Simulation summary

PbSe (lead(II) selenide) (P63mc, #186) / HSE06 + spin-orbit coupling / hole effective mass along the heaviest direction 0.077 mₑ / effective hole mass for density of states calculations 0.18 mₑ / effective valence band density of states (300 K) 1.9e+18 cm^-3; vs observed: PbSe (Fm-3m): hole mass 0.34 m_e (300 K)